We ran r²SCAN+U on TiTaO4 (space group I41md) and found that its heat capacity per unit mass at 300 K is 0.389 J/g·K.
When 2H-MoSe2 (space group P63/mmc) is calculated with r²SCAN+rVV10, the heat capacity per unit mass at 300 K is 0.271 J/g·K.